Computed values

Q: What does HSE06 hybrid DFT give for tetragonal BaIn3Sb [I4mm]?
A: The cell volume V is 321.6 Å³, the number of atoms in the cell is 10 and the volume per atom is 32.16 Å³.

Task: estimate the DFT (PBEsol) result for InGaP2 [Cm].
Answer: cell volume V (8 atoms) 181.6 Å³ and volume per atom 22.70 Å³

Q: What does r2SCAN+rVV10 give for tetragonal FePb2Sb [P4/nmm]?
A: The cell volume V is 1901 Å³ and the number of atoms in the cell is 72.

Task: estimate the r2SCAN meta-GGA result for B2 CuTi.
Answer: cell volume V 28.84 Å³, number of formula units Z 1 and volume per atom 14.42 Å³

Task: estimate the DFT (PBEsol) result for TiCo4Al3 [I4/mmm].
Answer: cell volume V (Z = 2) 185.5 Å³

Task: estimate the GFN1-xTB (tight binding) result for tetragonal MoTi4C5 [I4/m].
Answer: cell volume V 197.0 Å³ and number of atoms in the cell 20

Task: estimate the r2SCAN+D3(BJ) result for AgC2N3 [Cmcm].
Answer: cell volume V 325.4 Å³ and number of formula units Z 4

Q: What does MS-B86bl give for SrSnO3 [R-3c]?
A: The cell volume V (hexagonal axes, 30 atoms) is 410.8 Å³ and the volume per atom is 13.69 Å³.

Task: estimate the MACE-MPA-0 (machine-learned potential) result for orthorhombic Mg2Cd3O5 [Imm2].
Answer: cell volume V 298.5 Å³ and number of atoms in the cell 20

Q: What does N12 give for monoclinic Hg2Zn2S2TeSe [Cm]?
A: The cell volume V is 404.0 Å³ and the number of formula units Z is 2.

Task: estimate the HSE06 hybrid DFT result for monoclinic Pt4MgGa5 [Cm].
Answer: cell volume V (Z = 2) 331.6 Å³

Task: estimate the HSE06 hybrid DFT result for orthorhombic AlHfO2N [Pnma].
Answer: cell volume V (20 atoms) 195.0 Å³ and volume per atom 9.750 Å³

Q: What does vdW-DF3-opt2 give for orthorhombic Sc3GaInN5 [Imm2]?
A: The cell volume V is 226.0 Å³ and the number of atoms in the cell is 20.

Q: What does HSE06 hybrid DFT give for vacancy-ordered double perovskite Cs2HfBr6 [Fm-3m]?
A: The cell volume V (Z = 4) is 1379 Å³ and the volume per atom is 38.30 Å³.

Task: estimate the optB86b-vdW result for hexagonal NbMoTe4 [P-6m2].
Answer: cell volume V 154.6 Å³ and number of formula units Z 1

Q: What does r2SCAN meta-GGA give for rhombohedral Ba2OS [R-3m]?
A: The cell volume V (hexagonal axes) is 319.4 Å³ and the number of atoms in the cell is 12.

Task: estimate the PBE0 result for tetragonal RbNaMg2As2 [P4mm].
Answer: cell volume V 162.7 Å³ and number of formula units Z 1

Task: estimate the DFT (PBEsol) result for tetragonal La3Cd2 [I4/mmm].
Answer: cell volume V (Z = 2) 293.2 Å³

Task: estimate the DFT (PBEsol) result for tetragonal BaAl2S4 [P4/nbm].
Answer: cell volume V 345.7 Å³ and number of atoms in the cell 14

Task: estimate the SevenNet-0 (machine-learned potential) result for W [Im-3m].
Answer: cell volume V (2 atoms) 32.46 Å³

Task: estimate the r2SCAN meta-GGA result for PtHfIrO6 [Pm].
Answer: cell volume V 204.1 Å³, number of formula units Z 2 and volume per atom 11.34 Å³

Task: estimate the PET-MAD-S 1.6 (machine-learned potential) result for tetragonal Li4SrSe2I2 [P4/mmm].
Answer: cell volume V 254.3 Å³ and number of formula units Z 1

Q: What does MACE-MPA-0 (machine-learned potential) give for trigonal SrBeAsH [P3m1]?
A: The cell volume V (Z = 1) is 65.61 Å³.

Q: What does r2SCAN+rVV10 give for KTiAs [P4/nmm]?
A: The cell volume V is 149.6 Å³ and the number of atoms in the cell is 6.

Q: What does DFT (PBE) give for CdTe?
A: The cell volume V (Z = 4) is 291.2 Å³.

Q: What does r2SCAN+U+rVV10 give for hexagonal KVBr3 [P63/mmc]?
A: The cell volume V (10 atoms) is 288.6 Å³ and the volume per atom is 28.86 Å³.

Q: What does PET-OMAD-S+D3(BJ) (machine-learned potential) give for CdZnSeTe [P3m1]?
A: The cell volume V is 108.3 Å³, the number of formula units Z is 1 and the volume per atom is 27.08 Å³.

Task: estimate the DFT (PBE) result for orthorhombic CoNi2TiAl4 [Pmmm].
Answer: cell volume V 104.9 Å³, number of formula units Z 1 and volume per atom 13.12 Å³

Task: estimate the r2SCAN meta-GGA result for hexagonal LaAlSn [P-6m2].
Answer: cell volume V (Z = 1) 80.38 Å³ and volume per atom 26.79 Å³

Q: What does SevenNet-0 (machine-learned potential) give for rhombohedral In3Ga2As2Sb3 [R3m]?
A: The cell volume V (hexagonal axes, 30 atoms) is 934.0 Å³ and the volume per atom is 31.13 Å³.

Task: estimate the r2SCAN meta-GGA result for Rh5AuC4 [C2/m].
Answer: cell volume V (160 atoms) 1968 Å³

Q: What does r2SCAN meta-GGA give for monoclinic WInO4 [P21/c]?
A: The cell volume V is 144.8 Å³ and the number of atoms in the cell is 12.